Simulation summary

formula & symmetry & case & functional & remark & theoretical energy gap of the photodiode's absorbing layer [eV] \\
\hline
NaAsS2 & P21/c & - & HSE06, with r2SCAN's spin-orbit correction & - & 2.06 \\
RaNiS2 & Cmcm & wavelength: 430, thickness: 400, diameter: 20, bias: 0.8, gap: HSE06, bands: semilocal, electron mobility: 26 & HSE06, with r2SCAN's spin-orbit correction & with an input set by hand & 1.73 \\